Simulation summary

Task: estimate the r2SCAN, from the Fermi surface result for InZn2Hf [P4/mmm, #123].
Answer: average Drude plasma frequency 5.17 eV